First-principles data

[HSE06 hybrid DFT] RaCaMo2O8 (P-3m1, trigonal): formation energy per atom = -2.52 eV per atom
[r2SCAN meta-GGA] AgMnF5 (C2/c): formation energy per atom = -2.26 eV per atom
[r2SCAN meta-GGA] K2NiVCl6 (P21/c, monoclinic): formation energy per atom = -1.71 eV per atom
[r2SCAN meta-GGA] KAuS2 (Pbam, orthorhombic): formation energy per atom = -0.69 eV per atom
[r2SCAN meta-GGA] half-Heusler LiAlGe: formation energy per atom = -0.36 eV per atom
[r2SCAN+rVV10] matlockite-type SrClF (P4/nmm, tetragonal): formation energy per atom = -3.68 eV per atom
[r2SCAN meta-GGA] K2VO2(PO4) (Cc): formation energy per atom = -2.50 eV per atom
[HSE06+D3] elpasolite Cs2AgSbCl6: formation energy per atom = -1.50 eV per atom
[r2SCAN meta-GGA] GdFeSi2 (Cmcm, orthorhombic): formation energy per atom = -0.58 eV per atom
[r2SCAN meta-GGA] HfNbP (Pnma, orthorhombic), ISPIN = 1: formation energy per atom = -1.13 eV per atom
[PET-OMat-S (machine-learned potential)] NiAgRu2 (P4/mmm, tetragonal): formation energy per atom = 0.52 eV per atom
[DFT-LDA] Sc2ZrO5 (P-1, triclinic): formation energy per atom = -3.87 eV per atom
[PET-MAD-S 1.6 (machine-learned potential)] NbWC (P4/nmm, tetragonal): formation energy per atom = -0.43 eV per atom
[HSE06 hybrid DFT] Mg3TiCO3 (P4/mmm, tetragonal): formation energy per atom = -2.21 eV per atom
[r2SCAN meta-GGA] GdAl3Ge (P3m1, trigonal): formation energy per atom = -0.28 eV per atom
[r2SCAN meta-GGA] Na2HgF6 (P-31m): formation energy per atom = -1.91 eV per atom
[r2SCAN meta-GGA] AgO2 (P42/mnm, tetragonal): formation energy per atom = 0.27 eV per atom
[DFT (PBE)] TiNiGe (Pnma, orthorhombic): formation energy per atom = -0.68 eV per atom
[r2SCAN+D4] Lu2(CN2)Cl4 (C2/m, monoclinic): formation energy per atom = -1.88 eV per atom
[HSE06 hybrid DFT] cubic Na3PSe4 (I-43m): formation energy per atom = -0.86 eV per atom
[r2SCAN meta-GGA] BaCuBi (P63/mmc): formation energy per atom = -0.68 eV per atom
[r2SCAN+rVV10] K2NaBP2 (R-3m): formation energy per atom = -0.45 eV per atom
[r2SCAN meta-GGA] Nb4BeAs (P4/mcc, tetragonal): formation energy per atom = -0.37 eV per atom
[r2SCAN+rVV10] HfSnTe4 (Pmn21, orthorhombic): formation energy per atom = -0.55 eV per atom